First-principles data

Formula & Space group & Case & Method & Remark & Result \\
\hline
LiBr$_{7}$ & P-1 & - & r²SCAN+rVV10 & - & elastic constant (C44) 3.5 GPa; elastic constant (C55) 4.4 GPa; elastic constant (C66) 2.8 GPa; elastic constant (C14) 0.1 GPa; elastic constant (C15) -1.1 GPa; elastic constant (C16) -1.0 GPa \\
GaN channel with an a-Ta$_{0.8}$La$_{0.2}$O$_{2.3}$ dielectric & - & - & r²SCAN with hybrid band edges & a learned potential made the glass & hole barrier 0.99 eV \\
Tl2B4O5(OH)4·H2O & P-1 & - & DFT (r2SCAN) & - & calculated least direct gap with spin-orbit coupling 4.57 eV \\
InSbS$_{4}$ & P2/m & 600 K & r²SCAN+rVV10 & - & lattice thermal conductivity 3.7 W/(m K); isotopically pure lattice thermal conductivity 3.7 W/(m K); lattice thermal conductivity in 100 nm grains 2.7 W/(m K); lattice thermal diffusivity 2.1 mm²/s; isochoric heat capacity 1.76 MJ/(m³ K); heat capacity weighted anharmonic linewidth percent of frequency 4.7 \\